We ran r²SCAN+rVV10 shifted to the HSE06 gap on C16H22N10O10 (space group P-1) and found that its direct-transition absorption onset at α = 1 × 10⁴ cm⁻¹ is 3.90 eV, its computed blueshift of the absorption onset from the bandgap is 0.03 eV, its direct-transition absorption onset at α = 10 × 10⁴ cm⁻¹ is 4.46 eV, its direct absorption coefficient at 589 nm is 0.00 per μm and its ideal solar cell efficiency η (thickness L = 0.5 μm, direct absorption) is 0.1 %. We ran r²SCAN+rVV10 shifted to the HSE06 gap on alpha-copper hypophosphite and found that its direct-transition absorption onset at α = 1 × 10⁴ cm⁻¹ is 4.67 eV, its computed blueshift of the absorption onset from the bandgap is 0.46 eV, its direct-transition absorption onset at α = 10 × 10⁴ cm⁻¹ is 4.73 eV, its direct absorption coefficient at 589 nm is 0.00 per μm and its ideal solar cell efficiency η (thickness L = 0.5 μm, direct absorption) is 0.0 %. We ran r²SCAN+U shifted to the HSE06 gap on Ba2YCoO5 (space group P21/c) and found that its direct-transition absorption onset at α = 1 × 10⁴ cm⁻¹ is 3.51 eV, its computed blueshift of the absorption onset from the bandgap is 0.20 eV, its direct-transition absorption onset at α = 10 × 10⁴ cm⁻¹ is 3.90 eV, its direct absorption coefficient at 589 nm is 0.00 per μm and its ideal solar cell efficiency η (thickness L = 0.5 μm, direct absorption) is 1.2 %. When Pa2PoO7 (space group R-3m) is calculated with r²SCAN shifted to the HSE06 gap, the direct-transition absorption onset at α = 1 × 10⁴ cm⁻¹ is 4.63 eV, the computed blueshift of the absorption onset from the bandgap is 0.11 eV, the direct-transition absorption onset at α = 10 × 10⁴ cm⁻¹ is 4.65 eV, the direct absorption coefficient at 589 nm is 0.00 per μm and the ideal solar cell efficiency η (thickness L = 0.5 μm, direct absorption) is 0.0 %. We ran r²SCAN+rVV10 shifted to the HSE06 gap on C14H20N2O4 (space group C2/c) and found that its direct-transition absorption onset at α = 1 × 10⁴ cm⁻¹ is 4.36 eV, its computed blueshift of the absorption onset from the bandgap is 0.03 eV, its direct-transition absorption onset at α = 10 × 10⁴ cm⁻¹ is 4.60 eV, its direct absorption coefficient at 589 nm is 0.00 per μm and its ideal solar cell efficiency η (thickness L = 0.5 μm, direct absorption) is 0.0 %. When Pb2ZnO2Cl2 (space group C2/m) is calculated with r²SCAN+rVV10 shifted to the HSE06 gap, the direct-transition absorption onset at α = 1 × 10⁴ cm⁻¹ is 3.69 eV, the computed blueshift of the absorption onset from the bandgap is 0.15 eV, the direct-transition absorption onset at α = 10 × 10⁴ cm⁻¹ is 4.72 eV, the direct absorption coefficient at 589 nm is 0.00 per μm and the ideal solar cell efficiency η (thickness L = 0.5 μm, direct absorption) is 0.5 %. We ran r²SCAN shifted to the HSE06 gap on Ba3In2WO9 (space group Immm) and found that its direct-transition absorption onset at α = 1 × 10⁴ cm⁻¹ is 4.33 eV, its computed blueshift of the absorption onset from the bandgap is 0.51 eV, its direct-transition absorption onset at α = 10 × 10⁴ cm⁻¹ is 4.73 eV, its direct absorption coefficient at 589 nm is 0.00 per μm and its ideal solar cell efficiency η (thickness L = 0.5 μm, direct absorption) is 0.0 %. When K3BrF6 (space group P2_1/c) is calculated with r²SCAN shifted to the HSE06 gap, the direct-transition absorption onset at α = 1 × 10⁴ cm⁻¹ is 5.04 eV, the computed blueshift of the absorption onset from the bandgap is 0.01 eV, the direct-transition absorption onset at α = 10 × 10⁴ cm⁻¹ is 5.13 eV, the direct absorption coefficient at 589 nm is 0.00 per μm and the ideal solar cell efficiency η (thickness L = 0.5 μm, direct absorption) is 0.0 %. When CsRbSeO3 (space group P-3m1) is calculated with r²SCAN shifted to the HSE06 gap, the direct-transition absorption onset at α = 1 × 10⁴ cm⁻¹ is 5.75 eV, the computed blueshift of the absorption onset from the bandgap is 0.19 eV, the direct-transition absorption onset at α = 10 × 10⁴ cm⁻¹ is 5.76 eV, the direct absorption coefficient at 589 nm is 0.00 per μm and the ideal solar cell efficiency η (thickness L = 0.5 μm, direct absorption) is 0.0 %. When BaZnB2O5 (space group C2) is calculated with r²SCAN shifted to the HSE06 gap, the direct-transition absorption onset at α = 1 × 10⁴ cm⁻¹ is 5.98 eV, the computed blueshift of the absorption onset from the bandgap is 0.52 eV, the direct-transition absorption onset at α = 10 × 10⁴ cm⁻¹ is 7.38 eV, the direct absorption coefficient at 589 nm is 0.00 per μm and the ideal solar cell efficiency η (thickness L = 0.5 μm, direct absorption) is 0.0 %. We ran r²SCAN shifted to the HSE06 gap on IrP3O9 (space group Cc) and found that its direct-transition absorption onset at α = 1 × 10⁴ cm⁻¹ is 4.41 eV, its computed blueshift of the absorption onset from the bandgap is 0.11 eV, its direct-transition absorption onset at α = 10 × 10⁴ cm⁻¹ is 4.76 eV, its direct absorption coefficient at 589 nm is 0.00 per μm and its ideal solar cell efficiency η (thickness L = 0.5 μm, direct absorption) is 0.0 %. We ran r²SCAN+U shifted to the HSE06 gap on Mg2Mn3O8 (space group R3m) and found that its direct-transition absorption onset at α = 1 × 10⁴ cm⁻¹ is 3.25 eV, its computed blueshift of the absorption onset from the bandgap is 0.04 eV, its direct-transition absorption onset at α = 10 × 10⁴ cm⁻¹ is 4.14 eV, its direct absorption coefficient at 589 nm is 0.00 per μm and its ideal solar cell efficiency η (thickness L = 0.5 μm, direct absorption) is 2.4 %. We ran r²SCAN shifted to the HSE06 gap on Rb3TaBr2F6 (space group C2/m) and found that its direct-transition absorption onset at α = 1 × 10⁴ cm⁻¹ is 4.76 eV, its computed blueshift of the absorption onset from the bandgap is 0.30 eV, its direct-transition absorption onset at α = 10 × 10⁴ cm⁻¹ is 7.39 eV, its direct absorption coefficient at 589 nm is 0.00 per μm and its ideal solar cell efficiency η (thickness L = 0.5 μm, direct absorption) is 0.0 %. When RbGdO2 (space group R-3m) is calculated with r²SCAN shifted to the HSE06 gap, the direct-transition absorption onset at α = 1 × 10⁴ cm⁻¹ is 5.14 eV, the computed blueshift of the absorption onset from the bandgap is 0.18 eV, the direct-transition absorption onset at α = 10 × 10⁴ cm⁻¹ is 5.44 eV, the direct absorption coefficient at 589 nm is 0.00 per μm and the ideal solar cell efficiency η (thickness L = 0.5 μm, direct absorption) is 0.0 %. We ran r²SCAN shifted to the HSE06 gap on Nd2Mo4O15 (space group P-1) (remark: 4f levels left out) and found that its direct-transition absorption onset at α = 1 × 10⁴ cm⁻¹ is 4.59 eV, its computed blueshift of the absorption onset from the bandgap is 0.08 eV, its direct-transition absorption onset at α = 10 × 10⁴ cm⁻¹ is 5.09 eV, its direct absorption coefficient at 589 nm is 0.00 per μm and its ideal solar cell efficiency η (thickness L = 0.5 μm, direct absorption) is 0.0 %. We ran r²SCAN+U shifted to the HSE06 gap on tetragonal perovskite bismuth cobaltite and found that its direct-transition absorption onset at α = 1 × 10⁴ cm⁻¹ is 3.28 eV, its computed blueshift of the absorption onset from the bandgap is 0.41 eV, its direct-transition absorption onset at α = 10 × 10⁴ cm⁻¹ is 3.42 eV, its direct absorption coefficient at 589 nm is 0.00 per μm and its ideal solar cell efficiency η (thickness L = 0.5 μm, direct absorption) is 2.1 %. We ran r²SCAN shifted to the HSE06 gap on Li2CuBrCl2 (space group Cmc21) and found that its direct-transition absorption onset at α = 1 × 10⁴ cm⁻¹ is 4.29 eV, its computed blueshift of the absorption onset from the bandgap is 0.08 eV, its direct-transition absorption onset at α = 10 × 10⁴ cm⁻¹ is 5.52 eV, its direct absorption coefficient at 589 nm is 0.00 per μm and its ideal solar cell efficiency η (thickness L = 0.5 μm, direct absorption) is 0.0 %. We ran r²SCAN shifted to the HSE06 gap on FrCuInF6 (space group Imma) and found that its direct-transition absorption onset at α = 1 × 10⁴ cm⁻¹ is 4.61 eV, its computed blueshift of the absorption onset from the bandgap is 0.16 eV, its direct-transition absorption onset at α = 10 × 10⁴ cm⁻¹ is 6.13 eV, its direct absorption coefficient at 589 nm is 0.00 per μm and its ideal solar cell efficiency η (thickness L = 0.5 μm, direct absorption) is 0.0 %. We ran r²SCAN+rVV10 shifted to the HSE06 gap on CsRbCdCl4 (space group I4mm) and found that its direct-transition absorption onset at α = 1 × 10⁴ cm⁻¹ is 5.10 eV, its computed blueshift of the absorption onset from the bandgap is 0.54 eV, its direct-transition absorption onset at α = 10 × 10⁴ cm⁻¹ is 5.60 eV, its direct absorption coefficient at 589 nm is 0.00 per μm and its ideal solar cell efficiency η (thickness L = 0.5 μm, direct absorption) is 0.0 %. When Bi2CoO3(SO4) (space group Pbcm) is calculated with r²SCAN+U+rVV10 shifted to the HSE06 gap, the direct-transition absorption onset at α = 1 × 10⁴ cm⁻¹ is 4.24 eV, the computed blueshift of the absorption onset from the bandgap is 0.32 eV, the direct-transition absorption onset at α = 10 × 10⁴ cm⁻¹ is 5.02 eV, the direct absorption coefficient at 589 nm is 0.00 per μm and the ideal solar cell efficiency η (thickness L = 0.5 μm, direct absorption) is 0.0 %. We ran r²SCAN+rVV10 shifted to the HSE06 gap on C10H6Cl4O2P2 (space group P2_1) and found that its direct-transition absorption onset at α = 1 × 10⁴ cm⁻¹ is 3.64 eV, its computed blueshift of the absorption onset from the bandgap is 0.02 eV, its direct-transition absorption onset at α = 10 × 10⁴ cm⁻¹ is 3.65 eV, its direct absorption coefficient at 589 nm is 0.00 per μm and its ideal solar cell efficiency η (thickness L = 0.5 μm, direct absorption) is 0.7 %. When Na2CeAcSe4 (space group P2/m) is calculated with r²SCAN+rVV10 shifted to the HSE06 gap, the direct-transition absorption onset at α = 1 × 10⁴ cm⁻¹ is 3.60 eV, the computed blueshift of the absorption onset from the bandgap is 0.66 eV, the direct-transition absorption onset at α = 10 × 10⁴ cm⁻¹ is 4.97 eV, the direct absorption coefficient at 589 nm is 0.00 per μm and the ideal solar cell efficiency η (thickness L = 0.5 μm, direct absorption) is 1.9 %. When C14H16CuN8O10 (space group P-1) is calculated with r²SCAN+rVV10 shifted to the HSE06 gap, the direct-transition absorption onset at α = 1 × 10⁴ cm⁻¹ is 4.72 eV, the computed blueshift of the absorption onset from the bandgap is 1.03 eV, the direct-transition absorption onset at α = 10 × 10⁴ cm⁻¹ is 4.81 eV, the direct absorption coefficient at 589 nm is 0.00 per μm and the ideal solar cell efficiency η (thickness L = 0.5 μm, direct absorption) is 0.0 %. When NaLuS2 (sodium lutetium sulfide) (space group R-3m) is calculated with r²SCAN shifted to the HSE06 gap, the direct-transition absorption onset at α = 1 × 10⁴ cm⁻¹ is 4.34 eV, the computed blueshift of the absorption onset from the bandgap is 1.06 eV, the direct-transition absorption onset at α = 10 × 10⁴ cm⁻¹ is 4.39 eV, the direct absorption coefficient at 589 nm is 0.00 per μm and the ideal solar cell efficiency η (thickness L = 0.5 μm, direct absorption) is 0.0 %. When FrLaMnSe3 (space group Cmcm) is calculated with r²SCAN+rVV10 shifted to the HSE06 gap, the direct-transition absorption onset at α = 1 × 10⁴ cm⁻¹ is 3.13 eV, the computed blueshift of the absorption onset from the bandgap is 0.23 eV, the direct-transition absorption onset at α = 10 × 10⁴ cm⁻¹ is 3.50 eV, the direct absorption coefficient at 589 nm is 0.00 per μm and the ideal solar cell efficiency η (thickness L = 0.5 μm, direct absorption) is 3.2 %. We ran r²SCAN shifted to the HSE06 gap on α-AlF3 (space group R-3c) and found that its direct-transition absorption onset at α = 1 × 10⁴ cm⁻¹ is 10.99 eV, its computed blueshift of the absorption onset from the bandgap is 0.48 eV, its direct-transition absorption onset at α = 10 × 10⁴ cm⁻¹ is 11.35 eV, its direct absorption coefficient at 589 nm is 0.00 per μm and its ideal solar cell efficiency η (thickness L = 0.5 μm, direct absorption) is 0.0 %. We ran r²SCAN+rVV10 shifted to the HSE06 gap on GaRhCl6 (space group C2) and found that its direct-transition absorption onset at α = 1 × 10⁴ cm⁻¹ is 3.64 eV, its computed blueshift of the absorption onset from the bandgap is 0.17 eV, its direct-transition absorption onset at α = 10 × 10⁴ cm⁻¹ is 3.77 eV, its direct absorption coefficient at 589 nm is 0.00 per μm and its ideal solar cell efficiency η (thickness L = 0.5 μm, direct absorption) is 0.8 %. We ran r²SCAN+rVV10 shifted to the HSE06 gap on Rb2Pm2NpS6 (space group C2/m) (remark: 4f levels left out) and found that its direct-transition absorption onset at α = 1 × 10⁴ cm⁻¹ is 3.12 eV, its computed blueshift of the absorption onset from the bandgap is 0.21 eV, its direct-transition absorption onset at α = 10 × 10⁴ cm⁻¹ is 3.87 eV, its direct absorption coefficient at 589 nm is 0.00 per μm and its ideal solar cell efficiency η (thickness L = 0.5 μm, direct absorption) is 2.3 %. When AcCoIO6 (space group P312) is calculated with r²SCAN shifted to the HSE06 gap, the direct-transition absorption onset at α = 1 × 10⁴ cm⁻¹ is 3.08 eV, the computed blueshift of the absorption onset from the bandgap is 0.09 eV, the direct-transition absorption onset at α = 10 × 10⁴ cm⁻¹ is 3.82 eV, the direct absorption coefficient at 589 nm is 0.00 per μm and the ideal solar cell efficiency η (thickness L = 0.5 μm, direct absorption) is 3.5 %. We ran r²SCAN+U+rVV10 shifted to the HSE06 gap on NiCl2·4H2O (space group P2_1/c) and found that its direct-transition absorption onset at α = 1 × 10⁴ cm⁻¹ is 5.60 eV, its computed blueshift of the absorption onset from the bandgap is 0.01 eV, its direct-transition absorption onset at α = 10 × 10⁴ cm⁻¹ is 5.64 eV, its direct absorption coefficient at 589 nm is 0.00 per μm and its ideal solar cell efficiency η (thickness L = 0.5 μm, direct absorption) is 0.0 %. We ran r²SCAN+U+rVV10 shifted to the HSE06 gap on Co(H2SeO3)2Cl2·2H2O (space group P2_1/c) and found that its direct-transition absorption onset at α = 1 × 10⁴ cm⁻¹ is 5.26 eV, its computed blueshift of the absorption onset from the bandgap is 0.59 eV, its direct-transition absorption onset at α = 10 × 10⁴ cm⁻¹ is 5.34 eV, its direct absorption coefficient at 589 nm is 0.00 per μm and its ideal solar cell efficiency η (thickness L = 0.5 μm, direct absorption) is 0.0 %. When Cs2Ag2Ni(SCN)6·2H2O (space group P2_1/c) is calculated with r²SCAN+rVV10 shifted to the HSE06 gap, the direct-transition absorption onset at α = 1 × 10⁴ cm⁻¹ is 4.74 eV, the computed blueshift of the absorption onset from the bandgap is 0.38 eV, the direct-transition absorption onset at α = 10 × 10⁴ cm⁻¹ is 5.88 eV, the direct absorption coefficient at 589 nm is 0.00 per μm and the ideal solar cell efficiency η (thickness L = 0.5 μm, direct absorption) is 0.0 %.